Computed values

With r²SCAN+U+rVV10, we obtain for Cl$_{6}$Cu$_{2}$Fe (space group Ima2) an energy above hull of 89 meV/atom and a density of 3.05 g/cm³. Calculations on the 119Sn Mössbauer spectrum of Sr2AuGa3Sn4 (space group P-4m2) with r2SCAN yield a mean isomer shift against CaSnO3 or SnO2 of 2.14 mm/s. Calculations on BaCo2C2 (space group I4/mmm) with r2SCAN (remark: without LO-TO splitting) yield a top optical phonon of 626 cm⁻¹. With PBEsol, we obtain for zinc telluride (ZnTe) (space group P6$_{3}$mc) a lowest optical phonon at the zone centre (negative if imaginary) of 17.03 cm⁻¹. With r²SCAN+rVV10, we obtain for In2SiSeS2 (space group C2/m) a field gradient Vzz (Si) of 1.85 ×10²¹ V/m², a field gradient's asymmetry (Si) of 0.96, a field gradient Vzz (Se) of 19.1 ×10²¹ V/m² and a field gradient's asymmetry (Se) of 0.39. Calculations on the 99Ru Mössbauer spectrum of La$_{2}$Mg$_{4}$PtRu (space group Amm2) with r2SCAN yield an isomer shift against Ru metal (Ru) of -0.27 mm/s, a quadrupole coupling (Ru) of 0.96 mm/s, a field gradient Vzz (Ru) of 12.4 ×10²¹ V/m² and a field gradient's asymmetry (Ru) of 0.52. Calculations on C$_{13}$H$_{13}$NO$_{2}$S (space group P$\bar{1}$) with r²SCAN+rVV10 shifted to the HSE06 gap yield an onset of direct absorption at 1 per μm of 3.61 eV, a calculated onset above band gap of 0.00 eV, an onset of direct absorption at 10 per μm of 3.63 eV, a direct absorption at 589 nm of 0.00 per μm and an efficiency of an ideal solar cell 0.5 μm thick by direct absorption of 0.9 %. With r2SCAN, we obtain for IrO$_{6}$Sr$_{3}$ (space group P2$_{1}$/c) a net moment of 0.00 μB per atom. With r²SCAN+U, we obtain for Cr$_{4}$O$_{13}$Si$_{4}$ (space group P$\bar{1}$) a volume of 11.1 Å³ per atom. Calculations on Al$_{3}$Ca (space group R$\bar{3}$m) with r2SCAN yield a unscreened plasma energy of free electrons of 4.33 eV, a least unscreened plasma energy over polarisations of 4.25 eV, a lowest plasmon of 13.60 eV, a plasmonic quality −ε1/ε2 at 633 nm of 0.50, a sunlight absorbed by an opaque piece of 29 % and a daylight through a 10 nm film of 17 %. Calculations on Ba$_{3}$LaO$_{4}$ (space group I4/mmm) with r2SCAN yield a colour CIELAB (L*) of 22, a colour CIELAB (a*) of -6, a colour CIELAB (b*) of -7 and a colour CIELAB (C*) of 10. With MS-B86bl, we obtain for Ba$_{3}$FeO$_{8}$Ru (space group R3m) (remark: doubtful: the average over energy may be far from the value at the Fermi level itself, and can even change the other way) a density of states within about 0.4 eV of the Fermi level of 0.377 states/eV per atom. With r2SCAN, we obtain for a (110)-oriented Al$_{5}$PdRh$_{4}$ surface (space group P4/mmm) (6.3 Å film) a surface energy of 1.95 J/m². Calculations on In$_{3}$Pd$_{4}$Sc$_{2}$ (space group P$\bar{3}$m1) with r2SCAN yield an electrons per atom (filled shells, Sc 3d) of 1.7, a band centre from the Fermi level (filled shells, Sc 3d) of -2.47 eV, an electrons per atom (filled shells, Pd 4d) of 9.3, a band centre from the Fermi level (filled shells, Pd 4d) of -3.35 eV, an electrons per atom (filled shells, In 5s) of 1.1 and a band centre from the Fermi level (filled shells, In 5s) of -6.26 eV. Calculations on P63mc BeO(11-20) on Pm-3m Ca3SnO(110) with r²SCAN+rVV10 yield a work of separation of 0.65 J/m², a shortest distance across of 2.45 Å and an interface dipole of 0.85 eV. Calculations on As$_{2}$Cl$_{9}$Rb$_{3}$ (space group P6$_{3}$/mmc) with r2SCAN yield an energy of formation of -1.48 eV per atom. With r2SCAN, we obtain for the (20-1) surface of Bi2RuO6 (space group C2/m) (ending in O over O, O and RuO) a work function of 5.62 eV. With r²SCAN+rVV10, we obtain for CuLa$_{2}$RbSSe$_{3}$ (space group Cmcm) a distance to the next valence band of 0.00 eV. Calculations on B$_{8}$CuO$_{16}$Tb$_{2}$ (space group P2$_{1}$/c) with HSE06 (remark: 4f moments left out) yield a sizes of the largest moments within atomic spheres (Cu) of 0.78 μB. With r²SCAN+SOC, we obtain for conduction electrons in In$_{4}$S$_{3}$ (space group Pnnm) (remark: The undoped crystal's own electrons and holes change the coefficient by 10 μV/K or more up to 10¹⁸ per cm³ at 900 K, and the second set's often at heavier doping and lower temperature too. Those values hang on the gap, and on giving electrons and holes the same relaxation time. r2SCAN usually makes a gap too narrow. HSE06 gives these bands a gap of 1.03 eV) a Seebeck coefficient at 900 K (doping 1e+18 per cm³) of -458 μV/K, a Seebeck coefficient at 900 K (doping 1e+19 per cm³) of -311 μV/K and a Seebeck coefficient at 900 K (doping 1e+20 per cm³) of -163 μV/K. Calculations on p-type carriers in F$_{5}$O$_{2}$Pb$_{2}$V (space group P$\bar{1}$) with HSE06+SOC yield a Seebeck coefficient at 300 K (doping 1e+18 per cm³) of 648 μV/K, a Seebeck coefficient at 300 K (doping 1e+19 per cm³) of 450 μV/K, a Seebeck coefficient at 300 K (doping 1e+20 per cm³) of 256 μV/K and a Seebeck coefficient at 300 K (doping 1e+21 per cm³) of 84 μV/K. Calculations on FHg$_{2}$Tl (space group Pmmn) with r²SCAN+rVV10 shifted to the HSE06 gap yield a calculated onset above band gap of 0.86 eV, an onset of direct absorption at 10 per μm of 1.35 eV, a direct absorption at 589 nm of 23 per μm and an efficiency of an ideal solar cell 0.5 μm thick by direct absorption of 0.9 %. With HSE06, we obtain for Cr$_{2}$F$_{2}$OS$_{2}$Sr$_{2}$ (space group I4/mmm) (at 12 GPa) a largest spin moment on one atom of 3.192 μB. With r²SCAN with HSE06 band edges, we obtain for Mg on Y's site in xenotime YPO4 (space group I41/amd) (in the growth that favours it most) (remark: further charges may be stable) a formation energy with Fermi level in mid gap of -0.29 eV. With r2SCAN, we obtain for L12 Tl$_{3}$U a mean Bader basin volume (U) of 24.4 Å³ and a mean Bader basin volume (Tl) of 27.8 Å³. With r²SCAN shifted to the HSE06 gap, we obtain for Ba$_{2}$CaCuF$_{14}$Sb$_{2}$ (space group C2/c) an onset of direct absorption at 1 per μm of 4.30 eV, a calculated onset above band gap of 0.12 eV, an onset of direct absorption at 10 per μm of 7.20 eV, a direct absorption at 589 nm of 0.00 per μm and an efficiency of an ideal solar cell 0.5 μm thick by direct absorption of 0.0 %. With r²SCAN+rVV10, we obtain for CrGaSe$_{3}$ (space group P2$_{1}$/m) a layer thickness between outermost nuclei of 7.19 Å, a layer strain when freed of 0.0 %, a layer spacing in the crystal of 10.00 Å and a shortest contact between layers of 3.80 Å. Calculations on a (101)-oriented CoPO$_{3}$F·3H$_{2}$O surface (space group P$\bar{1}$) (O-terminated, with FH beneath, from the bulk band edges) with HSE06 yield a surface electron affinity of 2.06 eV. Calculations on p-type carriers in hafnium(IV) silicate (HfSiO$_{4}$) (space group I4$_{1}$/amd) with r²SCAN+SOC yield a highest power factor over relaxation time (with a coefficient of at least 100 microvolt per K, 300 K) of 9.1 ×10¹⁰ W/(m K² s). Calculations on CuSi$_{2}$Zr$_{2}$ (space group C2/m) with r2SCAN yield a states at the Fermi level of 0.42 per eV per atom. With PET-OMat-S (machine-learned potential), we obtain for Fe$_{3}$Mn$_{3}$Pt$_{2}$ (space group R$\bar{3}$m) (remark: not the ground state) a volume of 13.4 Å³ per atom. With r2SCAN, we obtain for a random alloy of CaSn0.125Zr0.875O3 (space group Pnma) a volume of 12.8 Å³ per atom.